Simulation summary

Q: What does DFT (PBEsol) give for WHfTiO6 (P1)?
A: The conventional cell volume is 189.9 Å³ and the number of atoms in the cell is 9.